{"formula": "MnFe2Co2 intermetallic", "sg": "C2/m, No. 12", "xc": "r²SCAN", "remark": "doubtful", "unit cell volume (10 atoms) [Å³]": 119.5, "volume per atom [Å³]": 11.95}
{"formula": "Sn2WMoS8 (tin tungsten molybdenum sulfide)", "sg": "P3m1, No. 156", "xc": "MACE-MPA-0+D3(BJ) (machine-learned potential)", "unit cell volume [Å³]": 233.2, "number of formula units Z": 1}
{"formula": "Pb5Ge3O8", "sg": "I4mm, No. 107", "xc": "GGA-PBEsol", "unit cell volume [Å³]": 548.3, "number of formula units Z": 2}
{"formula": "LiMgInF6 (lithium magnesium indium fluoride)", "sg": "P321, No. 150", "xc": "r2SCAN+rVV10", "unit cell volume [Å³]": 306.7, "number of atoms in the cell": 27}